First-principles data

Sc$_{3}$Au$_{2}$In$_{3}$ (space group P-62m, No. 189) was studied in r²SCAN, where its ρλ product along the least favorable axis equals 25.3 ×10⁻¹⁶ Ω m².